Calculated properties

* Sc3SiS2 (Immm): HSE12+SOC density of states within about 0.4 eV of the Fermi level 0.228 states/eV per atom
* Ca2CuP (Amm2): HSE06 computed band gap 0.00 eV
* Ca$_{4}$AuZn (P4/mmm), (101) slab, 10.5 Å thick film: HSE06 (remark: doubtful: it includes the strain energy of another functional's geometry) surface energy 0.79 J/m2
* ZnPb$_{3}$Te$_{4}$ (R3m): HSE06 computed smallest direct gap 1.574 eV, hole mass (harmonic mean over directions) 0.435 m_e
* MgIn$_{2}$Se$_{2}$Te$_{2}$ (C2): OFR2 (remark: doubtful) hole mass (harmonic mean over directions) 0.325 m_e
* ScHf$_{4}$Rh$_{5}$ (P4/mmm): r2SCAN electrons per atom (filled shells, Sc 3d) 1.7, band centre from the Fermi level (filled shells, Sc 3d) -2.79 eV, electrons per atom (filled shells, Hf 5d) 2.8, band centre from the Fermi level (filled shells, Hf 5d) -3.35 eV, electrons per atom (filled shells, Rh 4d) 8.3, band centre from the Fermi level (filled shells, Rh 4d) -3.38 eV
* amorphous Fe$_{60}$Co$_{24}$B$_{16}$: r2SCAN (remark: a learned potential made the glass; some cells are partly ordered; this method failed its lab check) vibrational thermal conductivity at 300 K 0.91 W/(m K)
* PtPd$_{6}$Au (Fm$\bar{3}$m): PBEsol lowest optical phonon at the zone centre (negative if imaginary) 88.32 cm⁻¹, electron-phonon coupling constant λ 0.294, electrons' mean free path at 300 K 7.857 nm
* amorphous (SiO$_{2}$)$_{0.773}$(La$_{2}$O$_{3}$)$_{0.227}$: r²SCAN+rVV10 (remark: a learned potential made the glass) density 4.08 g/cm³
* MgNiAs (Pnma): r2SCAN colour CIELAB (L*) 69, colour CIELAB (a*) -3, colour CIELAB (b*) -5, colour CIELAB (C*) 6
* Hf$_{2}$Zr (I4/mmm): r2SCAN formation energy 0.08 eV/atom
* Ca2RhSi (R3m): r²SCAN+rVV10 states at the Fermi level per eV per atom of its element (Ca 3d) 0.38, states at the Fermi level per eV per atom of its element (Rh 4d) 0.56, states at the Fermi level per eV per atom of its element (Si 3p) 0.83